1. Sc4Ni2IrCu [R-3m, no. 166], Mössbauer hyperfine parameters of 193Ir: DFT-r2SCAN isomer shift against Ir metal (Ir) 2.12 mm/s